At the derived from AMSET without the carriers' screening of phonons (r²SCAN's bands fitted to HSE06's, with spin-orbit coupling), and from the phonons' Boltzmann equation (r²SCAN) level, stannite-type HgCu2GeS4 shows a ZT_max (n-type, T = 600 K, κph scaled from 300 K) of 0.34. According to derived from AMSET without the carriers' screening of phonons (r²SCAN's bands fitted to HSE06's, with spin-orbit coupling), and from the phonons' Boltzmann equation (r²SCAN+rVV10), CaSb2Te4 (R-3m) has a ZT_max (n-type, T = 600 K, κph scaled from 300 K) of 0.21.